## SnGeSe2 [No. 160]
r2SCAN+rVV10 results
unit cell volume (hexagonal axes): 313.4 Å³
number of atoms in the cell: 12

## Ti2Al3 [No. 12]
SevenNet-l3i5 (machine-learned potential) results
remark: doubtful: it relaxed to a cell whose proportions differ from the given one's by over 8%
cell volume (10 atoms): 159.6 Å³

## TiNbO3 [No. 148]
r2SCAN+U results
conventional cell volume (hexagonal axes): 331.2 Å³
number of atoms in the cell: 30

## Sr4MoVO8 [No. 65]
PBE+U results
conventional cell volume (Z = 2): 399.6 Å³

## HfTaN2 [No. 164]
DFT-PBEsol results
volume of the unit cell: 44.62 Å³
number of atoms in the cell: 4

## In4PAs3 [No. 8]
GFN1-xTB (tight binding) results
unit cell volume: 442.7 Å³
number of formula units Z: 2

## MgAl7 [No. 187]
DFT-PBE results
unit cell volume: 138.1 Å³
number of formula units Z: 1

## PtTe [P63/mmc]
vdW-DF3-opt1 results
unit-cell volume (Z = 2): 87.71 Å³

## BaCd2AgSi [No. 107]
PET-OMAD-S (machine-learned potential) results
unit cell volume: 238.5 Å³
number of formula units Z: 2

## Ti2Fe3Ir [P63/mmc]
DFT-r2SCAN results
volume of the unit cell (12 atoms): 166.7 Å³
volume per atom: 13.89 Å³

## InB2N2P [No. 156]
DFT-PBEsol results
cell volume (12 atoms): 131.3 Å³

## ZrTi3Ge2 [No. 107]
PET-MAD-S 1.6 (machine-learned potential) results
cell volume V: 208.1 Å³
number of formula units Z: 2

## Ta2O5 [No. 139]
RPBE results
unit-cell volume (14 atoms): 271.0 Å³

## Ga3Al2AsNP3 [No. 20]
PET-MAD-S 1.6 (machine-learned potential) results
unit cell volume (Z = 4): 736.4 Å³

## Sc2PtPdGa2 [P-6m2]
DFT-PBEsol results
unit cell volume (Z = 1): 99.96 Å³

## Zr3TiS8 [No. 65]
BEEF-vdW results
cell volume: 544.8 Å³
number of formula units Z: 2

## MgZn [No. 65]
DFT-r2SCAN results
cell volume: 139.4 Å³
number of atoms in the cell: 8
volume per atom: 17.42 Å³

## Fe2Pt3AuNi2 [No. 25]
SevenNet-0 (machine-learned potential) results
unit cell volume: 110.2 Å³
number of atoms in the cell: 8

## RaAg2SiS4 [No. 121]
DFT-HSE06 results
unit cell volume: 383.0 Å³
number of atoms in the cell: 16
volume per atom: 23.94 Å³

## Ba2PdO3 [Immm]
DFT (LDA) results
conventional cell volume (12 atoms): 199.7 Å³

## Ni3Rh2 [No. 71]
DFT-r2SCAN results
cell volume V: 120.7 Å³
number of atoms in the cell: 10

## SnS [Pnma]
DFT-PBE results
cell volume V: 204.5 Å³
number of atoms in the cell: 8

## ScGaWO6 [No. 163]
PET-OMat-S (machine-learned potential) results
conventional cell volume: 203.3 Å³
number of atoms in the cell: 18
volume per atom: 11.30 Å³

## SrBr2 [No. 166]
rev-vdW-DF2 results
volume of the conventional unit cell (hexagonal axes, Z = 6): 654.2 Å³